DFT results

With r2SCAN meta-GGA, we obtain for Y2Pt4GaAl in P-3m1 a resistivity times mean free path along worst axis of 16.7 ×10⁻¹⁶ Ω m². Calculations on Ca2Ir3ZnGa4 in P-4m2 with r2SCAN meta-GGA yield a resistivity times mean free path along worst axis of 26.9 ×10⁻¹⁶ Ω m². Calculations on orthorhombic Al1 Pd1 Ru1 Sc1 in Pmmm with r2SCAN meta-GGA yield a resistivity times mean free path along worst axis of 37.4 ×10⁻¹⁶ Ω m². With r2SCAN meta-GGA, we obtain for Y6Ru5Au in Immm a resistivity times mean free path along worst axis of 12.6 ×10⁻¹⁶ Ω m². Calculations on orthorhombic As1 Pt3 V12 in Pmmm with r2SCAN meta-GGA yield a resistivity times mean free path along worst axis of 22.3 ×10⁻¹⁶ Ω m². With r2SCAN meta-GGA, we obtain for orthorhombic Mn1 Pt2 Si1 in Cmcm a resistivity times mean free path along worst axis of 25.1 ×10⁻¹⁶ Ω m² and a spin polarisation of current of 38 %. Calculations on orthorhombic Au9 Pd4 Sc11 in Cmmm with r2SCAN meta-GGA yield a resistivity times mean free path along worst axis of 23.7 ×10⁻¹⁶ Ω m². Calculations on TiRh2Pt5 in Pbam with r2SCAN meta-GGA yield a resistivity times mean free path along worst axis of 20.3 ×10⁻¹⁶ Ω m².